Computed values

- Rb2CdF2I2 (I4/mmm, tetragonal), biaxially strained by -0.5% in the (001) plane: PBEsol+D3(BJ) energy difference ΔE with respect to the unstrained lattice 0.439 meV atom⁻¹, ⟨σ_∥⟩ (tension positive) -0.400 GPa
- ordered W0.5Mo0.5S1.75Se0.25 (P3m1, trigonal), +1.5% biaxial strain in (0001), no Poisson relaxation: GFN1-xTB (tight binding) (remark: doubtful: it relaxed to a cell whose proportions differ from the given one's by over 8%) energy difference ΔE with respect to the unstrained lattice 5.120 meV atom⁻¹, ⟨σ_∥⟩ (tension positive) 3.020 GPa
- dolomite-type SrMgC2O6, biaxially strained by +1% in the (0001) plane: SevenNet-l3i5 (machine-learned potential) energy difference ΔE with respect to the unstrained lattice 1.309 meV atom⁻¹, ⟨σ_∥⟩ (tension positive) 1.751 GPa
- stannite Cu2ZnGeSe4 (I-42m, tetragonal), biaxially strained by -1% in the (100) plane: SCAN energy difference ΔE with respect to the unstrained lattice 1.302 meV atom⁻¹, ⟨σ_∥⟩ (tension positive) -0.843 GPa